| Compound | Space group | Case | experiment | Functional | Remark | Result |
|---|---|---|---|---|---|---|
| InAsSe3 | #36 | n-type conduction | - | r²SCAN+SOC | The undoped crystal's own electrons and holes change the coefficient by 10 μV/K or more up to 10¹⁸ per cm³ at 900 K, and the second set's often at heavier doping and lower temperature too. Those values hang on the gap, and on giving electrons and holes the same relaxation time. r2SCAN usually makes a gap too narrow. HSE06 gives these bands a gap of 1.12 eV | highest power factor over relaxation time (with a coefficient of at least 100 microvolt per K, 300 K) 7.8 ×10¹⁰ W/(m K² s); highest power factor over relaxation time (with a coefficient of at least 100 microvolt per K, 600 K) 37 ×10¹⁰ W/(m K² s) |
| CeSnOSe2 | #129 | - | - | r²SCAN+rVV10 | - | sizes of spin moments (with spin-orbit coupling, Ce) 0.58 μB; net spin moment (with spin-orbit coupling) 0.58 μB per formula unit |
| PrRh2P2 | P4/nmm | (001) surface, ending in Pr over Rh | - | DFT-r2SCAN | - | work function 2.73 eV |
| Rb2LiErCl6 | Fm-3m | - | - | r²SCAN+rVV10 | 4f levels left out | energy above hull 0.0 meV/atom; density 3.49 g/cm³ |
| TbPdSb2 | #129 | - | - | DFT-r2SCAN | - | permittivity at 633 nm (ε1) -5.7; permittivity at 633 nm (ε2) 9.6 |
| Be2Mg2OTe3 | #115 | - | - | mBJ | - | electron effective mass 0.37 m_e |
| La3Ag3Al8 | #71 | - | - | DFT-r2SCAN | - | computed band gap 0.00 eV |
| Pd2MnSn | #225 | - | saturation moment per atom = 1.05 μB | r²SCAN+SOC | - | spin magnetisation 0.77 T |